When monoclinic Ba2PF (C2/c) is calculated with r2SCAN, the unit-cell volume (32 atoms) is 976.0 Å³ and the volume per atom is 30.50 Å³.